crystal; symmetry; theory; result
calcium rhodium fluoride CaRhF6; P312; DFT (r2SCAN); "critical temperature for antiferromagnetic order 4.7 K; TMF 13 K; Curie–Weiss temperature -11 K; bandwidth of the spin-wave dispersion 7.0 meV; maximum magnon propagation speed 4.7 km s⁻¹; minimum magnon velocity v_min 0.96 km s⁻¹"
K3MnO3Se; R3c; DFT (r2SCAN); "critical temperature for antiferromagnetic order 4.7 K; TMF 6.5 K; Curie–Weiss temperature -1.6 K; bandwidth of the spin-wave dispersion 2.3 meV; maximum magnon propagation speed 1.1 km s⁻¹; minimum magnon velocity v_min 0.52 km s⁻¹"
GdCuOTe; P4/nmm; DFT (r2SCAN); "critical temperature for antiferromagnetic order 2.8 K; TMF 12 K; Curie–Weiss temperature -26 K; bandwidth of the spin-wave dispersion 0.87 meV; maximum magnon propagation speed 0.21 km s⁻¹"
iron indium bromide Fe2InBr8; Cm; r2SCAN+U+rVV10; "critical temperature for antiferromagnetic order 28 K; TMF 39 K; Curie–Weiss temperature -17 K; bandwidth of the spin-wave dispersion 5.4 meV; maximum magnon propagation speed 2.6 km s⁻¹; minimum magnon velocity v_min 1.5 km s⁻¹"
calcium iron phosphide Ca3Fe4P4; I-43m; DFT (r2SCAN); "critical temperature for antiferromagnetic order 1230 K; TMF 1630 K; Curie–Weiss temperature -777 K; bandwidth of the spin-wave dispersion 420 meV; maximum magnon propagation speed 110 km s⁻¹"